Computed values

Calculations on orthorhombic Pd-Mn compound Pd₅Mn (space group Cmmm) with r2SCAN yield a lowest optical phonon at the zone centre (negative if imaginary) of 120.0 cm⁻¹. With r2SCAN, we obtain for CuInSiS4 (space group I-4) (+1% biaxial strain in the (001) plane, other dimensions held) a lowest optical phonon at the zone centre (negative if imaginary) of 83.55 cm⁻¹, a mean electronic relative permittivity of 6.207 and a long-wavelength refractive index (mean over directions) of 2.491.